formula  space group  case  method  remark  result
monoclinic Ca6Bi2AsP  P21/c  substitutional C impurity at the Bi site  r²SCAN+rVV10 with HSE06 band edges  -  emission width at 300 K (hole capture at charge -1) 0.34 eV
SrLa2O4  Fd-3m  Sr on La's site  r²SCAN with HSE06 band edges  further charges may be stable  emission width at 300 K (electron capture at charge 0) 0.54 eV
scheelite-type zirconium(IV) silicate  -  substitutional F impurity at the O site  r²SCAN with HSE06 band edges  further charges may be stable  emission width at 300 K (hole capture at charge 0) 0.65 eV
orthorhombic Sn3GeO8  Immm  Ge-on-Sn antisite defect, 4f position, fractional coordinates 0.25, 0.5, 0  r²SCAN with HSE06 band edges  -  emission width at 300 K (electron capture at charge +1) 0.65 eV
triclinic Hf2ON2  P1  substitutional C impurity at the O site, Wyck. 1a, frac. coords. 0.22 0.74 0.21  r²SCAN with HSE06 band edges  further charges may be stable  emission width at 300 K (electron capture at charge -1) 0.49 eV
SrLaAgSe2S  Cmcm  Se vacancy  r²SCAN+rVV10 with HSE06 band edges  further charges may be stable  emission width at 300 K (electron capture at charge +2) 0.44 eV
monoclinic Na2BeB2O5  C2/c  substitutional Li impurity at the Be site  r²SCAN with HSE06 band edges  further charges may be stable  emission width at 300 K (electron capture at charge 0) 0.91 eV
Y6MoO12  R-3  interstitial Y  HSE06 hybrid DFT  further charges may be stable  emission width at 300 K (hole capture at charge +2) 0.68 eV